First-principles data

Q: What does PBEsol+DMFT give for Ga2InTi9N3 in P-3m1?
A: The electronic specific heat coefficient is 41.96 mJ/(mol K²).